| crystal | symmetry | theory | result |
|---|---|---|---|
| Ag2PrSi2 | I4/mmm, tetragonal | r²SCAN | worst-axis ρ$_{0λ}$ 21.0 ×10⁻¹⁶ Ω m² |
| YAuGa$_{4}$ | Cmcm | r²SCAN | worst-axis ρ$_{0λ}$ 19.8 ×10⁻¹⁶ Ω m² |
| Ti$_{5}$Fe$_{4}$Pd | P4/mmm | r²SCAN | worst-axis ρ$_{0λ}$ 127 ×10⁻¹⁶ Ω m² |
| Y$_{2}$CuSe | Cmcm | r²SCAN | worst-axis ρ$_{0λ}$ 56.5 ×10⁻¹⁶ Ω m² |
| HfTiNbPd | P4mm | r²SCAN | worst-axis ρ$_{0λ}$ 15.8 ×10⁻¹⁶ Ω m² |
| Hf$_{2}$Zr$_{3}$Zn | P4/mmm | r²SCAN | worst-axis ρ$_{0λ}$ 16.8 ×10⁻¹⁶ Ω m² |
| Cs2Mo15S19 | R-3c | r²SCAN | worst-axis ρ$_{0λ}$ 133 ×10⁻¹⁶ Ω m² |
| Fe$_{2}$Ni$_{9}$Pd | P4/mmm | r²SCAN | worst-axis ρ$_{0λ}$ 11.3 ×10⁻¹⁶ Ω m²; spin polarization of the current 69 % |
| MgTi$_{4}$Te$_{8}$ | R-3m | r²SCAN+rVV10 | worst-axis ρ$_{0λ}$ 261 ×10⁻¹⁶ Ω m²; spin polarization of the current 26 % |
| Sc3Au2 | P4/mbm | r²SCAN | worst-axis ρ$_{0λ}$ 29.1 ×10⁻¹⁶ Ω m² |
| Zr$_{2}$CuAl$_{2}$ | C2/m | r²SCAN | worst-axis ρ$_{0λ}$ 24.4 ×10⁻¹⁶ Ω m² |
| CaZrBi2 | R-3m | r²SCAN+rVV10 | worst-axis ρ$_{0λ}$ 68.6 ×10⁻¹⁶ Ω m² |
| TaFeNiRh | Pmmm | r²SCAN | worst-axis ρ$_{0λ}$ 19.5 ×10⁻¹⁶ Ω m²; spin polarization of the current -52 % |
| Ca5Ga9 | Cmcm | r²SCAN | worst-axis ρ$_{0λ}$ 75.5 ×10⁻¹⁶ Ω m² |
| Y$_{4}$CNS$_{2}$ | P2/m | r²SCAN | worst-axis ρ$_{0λ}$ 24.5 ×10⁻¹⁶ Ω m² |
| BaYPt$_{2}$ | P4/mmm | r²SCAN | worst-axis ρ$_{0λ}$ 24.7 ×10⁻¹⁶ Ω m² |
| BaMgInGa$_{2}$ | I-4m2 | r²SCAN | worst-axis ρ$_{0λ}$ 27.9 ×10⁻¹⁶ Ω m² |
| V$_{2}$Ni$_{3}$Pt | Pmm2 | r²SCAN | worst-axis ρ$_{0λ}$ 48.2 ×10⁻¹⁶ Ω m² |
| ScPd3Ga3 | R-3 | r²SCAN | worst-axis ρ$_{0λ}$ 29.4 ×10⁻¹⁶ Ω m² |
| CoRhGe$_{2}$ | Pmc2$_{1}$ | r²SCAN | worst-axis ρ$_{0λ}$ 119 ×10⁻¹⁶ Ω m² |
| Y2Co3Si5 | Ibam | r²SCAN | worst-axis ρ$_{0λ}$ 27.3 ×10⁻¹⁶ Ω m²; spin polarization of the current 13 % |
| VMoNi | P4/nmm | r²SCAN | worst-axis ρ$_{0λ}$ 12.5 ×10⁻¹⁶ Ω m² |
| SrLa$_{2}$Pd$_{9}$ | R-3m | r²SCAN | worst-axis ρ$_{0λ}$ 70.4 ×10⁻¹⁶ Ω m² |
| Ru2GaAl | P4/mmm | r²SCAN | worst-axis ρ$_{0λ}$ 6.08 ×10⁻¹⁶ Ω m² |